At the derived from the RPA on the spins' coupling (on r2SCAN+U's orbitals) level, FeGeO3 clinopyroxene (remark: too small to rank the orders) shows a RPA energy of the ferromagnetic state relative to the most stable antiparallel order of 2 meV per magnetic atom.